DFT results

Task: estimate the GGA-PBEsol result for CdHgZnSe<sub>3</sub> in Imm2.
Answer: unit-cell volume 316.0 Å³ and number of formula units Z 2

Task: estimate the PET-OMAD-S (machine-learned potential) result for K2CuLaCl6 in Fm-3m.
Answer: unit-cell volume 1110 Å³ and number of atoms in the cell 40

Q: What does GGA-PBEsol give for Y<sub>4</sub>Ag<sub>3</sub>Hg in P4/mmm?
A: The unit-cell volume is 187.0 Å³, the number of formula units Z is 1 and the volume per atom is 23.37 Å³.

Q: What does N12 give for PtIn<sub>2</sub> in I4/mcm?
A: The unit-cell volume is 241.9 Å³ and the number of formula units Z is 4.

Q: What does SevenNet-0 (machine-learned potential) give for WGeSi in Amm2?
A: The unit-cell volume (Z = 8) is 349.7 Å³.

Q: What does GGA-PBE give for Nb2V2CN3 in Cm?
A: The unit-cell volume (Z = 2) is 160.9 Å³ and the volume per atom is 10.06 Å³.

Q: What does DFT-LDA give for CsCl-type LiAu in Pm-3m?
A: The unit-cell volume (2 atoms) is 27.13 Å³.

Task: estimate the DFT-LDA result for Cd2Re2O7 in Fd-3m.
Answer: unit-cell volume (Z = 8) 1041 Å³

Task: estimate the GGA-PBEsol result for Ni<sub>6</sub>GaSe<sub>2</sub> in I4mm.
Answer: unit-cell volume 231.3 Å³ and number of formula units Z 2

Q: What does r²SCAN+rVV10 give for K<sub>2</sub>AgGaAs<sub>2</sub> in Ibam?
A: The unit-cell volume is 598.1 Å³ and the number of formula units Z is 4.

Q: What does SevenNet-0 (machine-learned potential) give for Hf2Si3N5 in I4/mmm?
A: The unit-cell volume is 200.2 Å³ and the number of atoms in the cell is 20.

Task: estimate the r²SCAN+rVV10 result for Li<sub>5</sub>BiS<sub>4</sub> in R3m.
Answer: unit-cell volume (hexagonal axes) 1106 Å³ and number of atoms in the cell 60

Task: estimate the MACE-MPA-0 (machine-learned potential) result for CaAl<sub>2</sub>TiO<sub>6</sub> in R3.
Answer: unit-cell volume (hexagonal axes, 30 atoms) 304.8 Å³

Q: What does GGA-PBE give for MgTa<sub>2</sub>B<sub>6</sub> in P6/mmm?
A: The unit-cell volume (Z = 1) is 82.53 Å³.

Task: estimate the r²SCAN result for BaAuBiS<sub>3</sub> in P2<sub>1</sub>/m.
Answer: unit-cell volume 305.8 Å³ and number of atoms in the cell 12

Task: estimate the HSE result for Y<sub>3</sub>AuZn<sub>2</sub> in P4/mmm.
Answer: unit-cell volume (6 atoms) 138.4 Å³

Q: What does GGA-PBEsol give for GaAlO<sub>3</sub> in R32?
A: The unit-cell volume (hexagonal axes, Z = 6) is 274.8 Å³.

Task: estimate the r²SCAN result for Y<sub>4</sub>MnN<sub>5</sub> in P4/nmm.
Answer: unit-cell volume 287.4 Å³ and number of formula units Z 2

Q: What does r²SCAN+rVV10 give for AuScS2 in P63/mmc?
A: The unit-cell volume is 179.0 Å³ and the number of formula units Z is 2.

Q: What does BEEF-vdW give for WFeCoSi in F-43m?
A: The unit-cell volume is 197.1 Å³ and the number of formula units Z is 4.

Task: estimate the PET-OMAD-S (machine-learned potential) result for ZrP in Fm-3m.
Answer: unit-cell volume 143.3 Å³ and number of formula units Z 4

Q: What does r²SCAN+rVV10 give for Mg<sub>5</sub>Bi<sub>2</sub>Te<sub>2</sub> in P-4m2?
A: The unit-cell volume (Z = 4) is 1150 Å³.

Q: What does MS-B86bl give for Cr2N in I41/amd?
A: The unit-cell volume (Z = 4) is 112.1 Å³ and the volume per atom is 9.343 Å³.

Task: estimate the r²SCAN result for TlSbF<sub>6</sub> in R-3m.
Answer: unit-cell volume (hexagonal axes) 401.8 Å³ and number of atoms in the cell 24